First-principles data

Ta4NbW in C2/m, no. 12
functional: optB88-vdW
remark: doubtful: it includes the strain energy of another functional's geometry
mixing energy relative to Ta5W and Nb5W in the C2/m structure: -7.260 meV atom⁻¹